F8Sn2Zr [C2/m] | r2SCAN+rVV10 | enthalpy of formation -3.15 eV per atom
AlGa [R-3m] | GGA-PBEsol | enthalpy of formation 0.02 eV per atom
Ge3Pb3C2 [Pmm2] | r2SCAN+SOC | enthalpy of formation 0.56 eV per atom
AuBiMg2 [P4/mmm] | r²SCAN | enthalpy of formation -0.34 eV per atom
LaNbSn2 [Cmcm] | r²SCAN | enthalpy of formation -0.34 eV per atom
FeMn2Zn [P4/mmm] | HSE (remark: doubtful: it relaxed to a cell whose proportions differ from the given one's by over 8%) | enthalpy of formation 0.04 eV per atom
Co4LiSb4V3 [I-42m] | r²SCAN | enthalpy of formation -0.31 eV per atom
Al3Co2Si [Fd-3m] | r²SCAN | enthalpy of formation -0.46 eV per atom
YZn2Ga [Cmcm] | r²SCAN | enthalpy of formation -0.52 eV per atom
Hf4S3Se3Te2 [P3m1] | rVV10 | enthalpy of formation -1.29 eV per atom
Al4HfPd5 [P4/mmm] | r²SCAN | enthalpy of formation -0.84 eV per atom
Rb2S7Sb4 [P-1] | HSE06+D3 | enthalpy of formation -0.62 eV per atom
Au6InZn8 [R-3] | r²SCAN | enthalpy of formation -0.20 eV per atom
Cu2SbBr6 [C2/m] | r2SCAN+U+rVV10 | enthalpy of formation -0.50 eV per atom
CdI2-type titanium dichloride | DFT-LDA | enthalpy of formation -1.75 eV per atom [experimental value: formation enthalpy = -513.8 kJ/mol, or -1.775 eV/atom (298 K)]
Ag2PdS2 [Cmc21] | GGA-PBEsol | enthalpy of formation -0.16 eV per atom